DFT (r2SCAN) run on x-calcium orthosilicate finished: vibrational Helmholtz energy A_vib at 50 K = 76 meV/atom, vibrational Helmholtz energy A_vib at 100 K = 75 meV/atom, vibrational Helmholtz energy A_vib at 200 K = 66 meV/atom, vibrational Helmholtz energy A_vib at 298 K = 50 meV/atom, vibrational Helmholtz energy A_vib at 600 K = -31 meV/atom, vibrational Helmholtz energy A_vib at 1000 K = -194 meV/atom
r2SCAN+rVV10 run on orthorhombic AgScSe4Sn (Imma) finished: vibrational Helmholtz energy A_vib at 50 K = 24 meV/atom, vibrational Helmholtz energy A_vib at 100 K = 19 meV/atom, vibrational Helmholtz energy A_vib at 200 K = -5 meV/atom, vibrational Helmholtz energy A_vib at 298 K = -41 meV/atom, vibrational Helmholtz energy A_vib at 600 K = -193 meV/atom, vibrational Helmholtz energy A_vib at 1000 K = -455 meV/atom
r2SCAN+U run on triclinic Fe3F8·2H2O (P-1) finished: vibrational Helmholtz energy A_vib at 50 K = 115 meV/atom, vibrational Helmholtz energy A_vib at 100 K = 114 meV/atom, vibrational Helmholtz energy A_vib at 200 K = 104 meV/atom, vibrational Helmholtz energy A_vib at 298 K = 87 meV/atom, vibrational Helmholtz energy A_vib at 600 K = 1 meV/atom, vibrational Helmholtz energy A_vib at 1000 K = -163 meV/atom
r2SCAN+U run on Cd2Mn3O8 (C2/m) finished: vibrational Helmholtz energy A_vib at 50 K = 72 meV/atom, vibrational Helmholtz energy A_vib at 100 K = 71 meV/atom, vibrational Helmholtz energy A_vib at 200 K = 63 meV/atom, vibrational Helmholtz energy A_vib at 298 K = 49 meV/atom, vibrational Helmholtz energy A_vib at 600 K = -30 meV/atom, vibrational Helmholtz energy A_vib at 1000 K = -189 meV/atom
r2SCAN+U run on rhombohedral CoFe4MgO8 (R3m) finished: vibrational Helmholtz energy A_vib at 50 K = 68 meV/atom, vibrational Helmholtz energy A_vib at 100 K = 67 meV/atom, vibrational Helmholtz energy A_vib at 200 K = 60 meV/atom, vibrational Helmholtz energy A_vib at 298 K = 46 meV/atom, vibrational Helmholtz energy A_vib at 600 K = -32 meV/atom, vibrational Helmholtz energy A_vib at 1000 K = -191 meV/atom
DFT (r2SCAN) run on tetragonal Ag2BaHg2O4 (P4/nbm) finished: vibrational Helmholtz energy A_vib at 50 K = 40 meV/atom, vibrational Helmholtz energy A_vib at 100 K = 34 meV/atom, vibrational Helmholtz energy A_vib at 200 K = 11 meV/atom, vibrational Helmholtz energy A_vib at 298 K = -21 meV/atom, vibrational Helmholtz energy A_vib at 600 K = -160 meV/atom, vibrational Helmholtz energy A_vib at 1000 K = -402 meV/atom
r2SCAN+U run on hexagonal Mn3O8Sn (P63mc) finished: vibrational Helmholtz energy A_vib at 50 K = 80 meV/atom, vibrational Helmholtz energy A_vib at 100 K = 79 meV/atom, vibrational Helmholtz energy A_vib at 200 K = 74 meV/atom, vibrational Helmholtz energy A_vib at 298 K = 63 meV/atom, vibrational Helmholtz energy A_vib at 600 K = -5 meV/atom, vibrational Helmholtz energy A_vib at 1000 K = -149 meV/atom
r2SCAN+U run on tetragonal AlCrO6Sn (P42nm) finished: vibrational Helmholtz energy A_vib at 50 K = 77 meV/atom, vibrational Helmholtz energy A_vib at 100 K = 77 meV/atom, vibrational Helmholtz energy A_vib at 200 K = 71 meV/atom, vibrational Helmholtz energy A_vib at 298 K = 59 meV/atom, vibrational Helmholtz energy A_vib at 600 K = -12 meV/atom, vibrational Helmholtz energy A_vib at 1000 K = -160 meV/atom
DFT (r2SCAN) run on Ag5Al2F12 (C2/m) finished: vibrational Helmholtz energy A_vib at 50 K = 46 meV/atom, vibrational Helmholtz energy A_vib at 100 K = 42 meV/atom, vibrational Helmholtz energy A_vib at 200 K = 26 meV/atom, vibrational Helmholtz energy A_vib at 298 K = 0.0 meV/atom, vibrational Helmholtz energy A_vib at 600 K = -119 meV/atom, vibrational Helmholtz energy A_vib at 1000 K = -335 meV/atom
DFT (r2SCAN) run on orthorhombic ZnAlF5·2H2O (Imma) finished: vibrational Helmholtz energy A_vib at 50 K = 139 meV/atom, vibrational Helmholtz energy A_vib at 100 K = 138 meV/atom, vibrational Helmholtz energy A_vib at 200 K = 130 meV/atom, vibrational Helmholtz energy A_vib at 298 K = 116 meV/atom, vibrational Helmholtz energy A_vib at 600 K = 41 meV/atom, vibrational Helmholtz energy A_vib at 1000 K = -106 meV/atom
r2SCAN+U run on tetragonal Ba2CrMoO6 (I4/mmm) finished: vibrational Helmholtz energy A_vib at 50 K = 59 meV/atom, vibrational Helmholtz energy A_vib at 100 K = 58 meV/atom, vibrational Helmholtz energy A_vib at 200 K = 48 meV/atom, vibrational Helmholtz energy A_vib at 298 K = 31 meV/atom, vibrational Helmholtz energy A_vib at 600 K = -61 meV/atom, vibrational Helmholtz energy A_vib at 1000 K = -239 meV/atom
DFT (r2SCAN) run on B2 GaIr finished: vibrational Helmholtz energy A_vib at 50 K = 27 meV/atom, vibrational Helmholtz energy A_vib at 100 K = 23 meV/atom, vibrational Helmholtz energy A_vib at 200 K = 3 meV/atom, vibrational Helmholtz energy A_vib at 298 K = -29 meV/atom, vibrational Helmholtz energy A_vib at 600 K = -170 meV/atom, vibrational Helmholtz energy A_vib at 1000 K = -416 meV/atom
DFT (r2SCAN) run on cubic AlHfIrMg (F-43m) finished: vibrational Helmholtz energy A_vib at 50 K = 38 meV/atom, vibrational Helmholtz energy A_vib at 100 K = 35 meV/atom, vibrational Helmholtz energy A_vib at 200 K = 19 meV/atom, vibrational Helmholtz energy A_vib at 298 K = -8 meV/atom, vibrational Helmholtz energy A_vib at 600 K = -130 meV/atom, vibrational Helmholtz energy A_vib at 1000 K = -350 meV/atom
r2SCAN+rVV10 run on hexagonal Cl9Rb3Ru2 (P63/mmc) finished: vibrational Helmholtz energy A_vib at 50 K = 30 meV/atom, vibrational Helmholtz energy A_vib at 100 K = 25 meV/atom, vibrational Helmholtz energy A_vib at 200 K = 2 meV/atom, vibrational Helmholtz energy A_vib at 298 K = -31 meV/atom, vibrational Helmholtz energy A_vib at 600 K = -174 meV/atom, vibrational Helmholtz energy A_vib at 1000 K = -424 meV/atom
DFT (r2SCAN) run on hexagonal C6CoN6Pr (P63/mmc) finished: vibrational Helmholtz energy A_vib at 50 K = 108 meV/atom, vibrational Helmholtz energy A_vib at 100 K = 105 meV/atom, vibrational Helmholtz energy A_vib at 200 K = 94 meV/atom, vibrational Helmholtz energy A_vib at 298 K = 76 meV/atom, vibrational Helmholtz energy A_vib at 600 K = -12 meV/atom, vibrational Helmholtz energy A_vib at 1000 K = -178 meV/atom
r2SCAN+U run on trigonal AgCoF6In (P-31c) finished: vibrational Helmholtz energy A_vib at 50 K = 44 meV/atom, vibrational Helmholtz energy A_vib at 100 K = 40 meV/atom, vibrational Helmholtz energy A_vib at 200 K = 24 meV/atom, vibrational Helmholtz energy A_vib at 298 K = -2 meV/atom, vibrational Helmholtz energy A_vib at 600 K = -120 meV/atom, vibrational Helmholtz energy A_vib at 1000 K = -335 meV/atom
DFT (r2SCAN) run on LuInO3 (P63cm) finished: vibrational Helmholtz energy A_vib at 50 K = 59 meV/atom, vibrational Helmholtz energy A_vib at 100 K = 57 meV/atom, vibrational Helmholtz energy A_vib at 200 K = 46 meV/atom, vibrational Helmholtz energy A_vib at 298 K = 27 meV/atom, vibrational Helmholtz energy A_vib at 600 K = -68 meV/atom, vibrational Helmholtz energy A_vib at 1000 K = -251 meV/atom
DFT (r2SCAN) run on monoclinic K2Ti4O9 (potassium tetratitanate) (C2/m) finished: vibrational Helmholtz energy A_vib at 50 K = 67 meV/atom, vibrational Helmholtz energy A_vib at 100 K = 66 meV/atom, vibrational Helmholtz energy A_vib at 200 K = 57 meV/atom, vibrational Helmholtz energy A_vib at 298 K = 40 meV/atom, vibrational Helmholtz energy A_vib at 600 K = -46 meV/atom, vibrational Helmholtz energy A_vib at 1000 K = -216 meV/atom
r2SCAN+rVV10 run on Ca3BiAs (Pmmn) finished: vibrational Helmholtz energy A_vib at 50 K = 24 meV/atom, vibrational Helmholtz energy A_vib at 100 K = 19 meV/atom, vibrational Helmholtz energy A_vib at 200 K = -6 meV/atom, vibrational Helmholtz energy A_vib at 298 K = -41 meV/atom, vibrational Helmholtz energy A_vib at 600 K = -194 meV/atom, vibrational Helmholtz energy A_vib at 1000 K = -456 meV/atom
DFT (r2SCAN) run on BaRh2P2 (I4/mmm) finished: vibrational Helmholtz energy A_vib at 50 K = 36 meV/atom, vibrational Helmholtz energy A_vib at 100 K = 32 meV/atom, vibrational Helmholtz energy A_vib at 200 K = 14 meV/atom, vibrational Helmholtz energy A_vib at 298 K = -14 meV/atom, vibrational Helmholtz energy A_vib at 600 K = -143 meV/atom, vibrational Helmholtz energy A_vib at 1000 K = -372 meV/atom
DFT (r2SCAN) run on hexagonal Fe(IO3)3 (ferric iodate) (P63) finished: vibrational Helmholtz energy A_vib at 50 K = 64 meV/atom, vibrational Helmholtz energy A_vib at 100 K = 61 meV/atom, vibrational Helmholtz energy A_vib at 200 K = 49 meV/atom, vibrational Helmholtz energy A_vib at 298 K = 29 meV/atom, vibrational Helmholtz energy A_vib at 600 K = -69 meV/atom, vibrational Helmholtz energy A_vib at 1000 K = -255 meV/atom
r2SCAN+U run on rhombohedral CaNi2O6Te (R3) finished: vibrational Helmholtz energy A_vib at 50 K = 68 meV/atom, vibrational Helmholtz energy A_vib at 100 K = 67 meV/atom, vibrational Helmholtz energy A_vib at 200 K = 59 meV/atom, vibrational Helmholtz energy A_vib at 298 K = 45 meV/atom, vibrational Helmholtz energy A_vib at 600 K = -37 meV/atom, vibrational Helmholtz energy A_vib at 1000 K = -200 meV/atom
DFT (r2SCAN) run on orthorhombic Fe2OS2Sr (Pmmn) finished: vibrational Helmholtz energy A_vib at 50 K = 42 meV/atom, vibrational Helmholtz energy A_vib at 100 K = 39 meV/atom, vibrational Helmholtz energy A_vib at 200 K = 24 meV/atom, vibrational Helmholtz energy A_vib at 298 K = -1 meV/atom, vibrational Helmholtz energy A_vib at 600 K = -118 meV/atom, vibrational Helmholtz energy A_vib at 1000 K = -332 meV/atom
DFT (r2SCAN) run on tetragonal As2F2OSr2Ti2 (I4/mmm) finished: vibrational Helmholtz energy A_vib at 50 K = 40 meV/atom, vibrational Helmholtz energy A_vib at 100 K = 37 meV/atom, vibrational Helmholtz energy A_vib at 200 K = 22 meV/atom, vibrational Helmholtz energy A_vib at 298 K = -3 meV/atom, vibrational Helmholtz energy A_vib at 600 K = -122 meV/atom, vibrational Helmholtz energy A_vib at 1000 K = -338 meV/atom